compound	space group	method	remark	result
FeSn4	I4/mmm	PET-OMat-S (machine-learned potential)	-	unit cell volume (Z = 2) 236.8 Å³; volume per atom 23.68 Å³
RbReCl4	Cmcm	r2SCAN+rVV10	-	unit cell volume 1853 Å³; number of atoms in the cell 72
ZnIn2As2Te	Imm2	r2SCAN meta-GGA	-	unit cell volume (Z = 2) 342.4 Å³
NbNO	I41md	PET-MAD-S 1.6 (machine-learned potential)	-	unit cell volume (Z = 4) 156.8 Å³; volume per atom 13.07 Å³
Sc4SnSe3	Cmmm	PET-OMat-S (machine-learned potential)	-	unit cell volume 350.0 Å³; number of formula units Z 2
ScTiFe2C	P4/mmm	r2SCAN meta-GGA	doubtful: a missing or small moment may come from starting with too little spin, or none	unit cell volume (5 atoms) 61.87 Å³; volume per atom 12.37 Å³
FeIr	Pm-3m	r2SCAN meta-GGA	-	unit cell volume (2 atoms) 26.70 Å³
Nb4V2Si5	Ibam	r2SCAN meta-GGA	-	unit cell volume 642.4 Å³; number of formula units Z 4
Sr3Fe2O5	Cmmm	r2SCAN meta-GGA	-	unit cell volume 282.7 Å³; number of atoms in the cell 20
SmPdSi	Pnma	r2SCAN meta-GGA	-	unit cell volume 235.2 Å³; number of formula units Z 4; volume per atom 19.60 Å³
Sc2TiAlC	P4/mmm	r2SCAN+SOC	-	unit cell volume 84.29 Å³; number of atoms in the cell 5
Be2V(PO4)2	P-3	r2SCAN+U	-	unit cell volume (Z = 1) 132.6 Å³
AgScS2	I-42d	r2SCAN meta-GGA	-	unit cell volume 387.1 Å³; number of formula units Z 4; volume per atom 24.20 Å³
PbCdSSe	P4/mmm	DFT (PBEsol)	-	unit cell volume (4 atoms) 95.72 Å³
In2Al5As6Sb	R3m	DFT (PBEsol)	-	unit cell volume (hexagonal axes) 1053 Å³; number of atoms in the cell 42; volume per atom 25.07 Å³
WMoSSe3	Pm	PET-OMAD-S+D3(BJ) (machine-learned potential)	-	unit cell volume (12 atoms) 218.1 Å³; volume per atom 18.18 Å³
monoclinic MoO2	P21/c	r2SCANh	-	unit cell volume 131.4 Å³; number of formula units Z 4; volume per atom 10.95 Å³
MnCo2Zn3	Cmmm	DFT (PBEsol)	-	unit cell volume (12 atoms) 143.8 Å³
Ba2Cd	C2/m	PET-MAD-S 1.6 (machine-learned potential)	-	unit cell volume 278.7 Å³; number of formula units Z 2; volume per atom 46.45 Å³
Tm2ZnS4	Pnma	revTPSS	-	unit cell volume 647.4 Å³; number of atoms in the cell 28; volume per atom 23.12 Å³
Na2YInO4	P2/m	r2SCANh	-	unit cell volume 103.8 Å³; number of atoms in the cell 8
La2Rh3AuGa4	P-4m2	r2SCAN meta-GGA	-	unit cell volume (Z = 1) 192.8 Å³; volume per atom 19.28 Å³
HfAg	P4/nmm	HSE06+D3	-	unit cell volume (Z = 2) 74.52 Å³
CaAl9Bi2Sb7Te	R3m	r2SCAN meta-GGA	-	unit cell volume (hexagonal axes, Z = 3) 1825 Å³
Ta3WNi4B4	Pmm2	r2SCAN meta-GGA	-	unit cell volume 129.8 Å³; number of formula units Z 1
Mo2TiS6	P-31m	r2SCAN+rVV10	-	unit cell volume (9 atoms) 163.0 Å³
AuPb2Sn2	Ccc2	r2SCAN meta-GGA	-	unit cell volume (Z = 4) 549.6 Å³
NaH2I	Pmmn	r2SCAN meta-GGA	doubtful: two programs disagree under PBEsol	unit cell volume (Z = 2) 211.7 Å³; volume per atom 26.46 Å³
Sc3RuPt2	P4/mmm	r2SCAN meta-GGA	-	unit cell volume (6 atoms) 102.8 Å³
InAlPAs	P3m1	PET-OMat-S+D3(BJ) (machine-learned potential)	-	unit cell volume 96.31 Å³; number of formula units Z 1
Cu2HgGeTeS3	Cm	r2SCAN meta-GGA	-	unit cell volume (Z = 2) 350.9 Å³
InSbTeSe	Ima2	r2SCAN meta-GGA	-	unit cell volume 508.8 Å³; number of atoms in the cell 16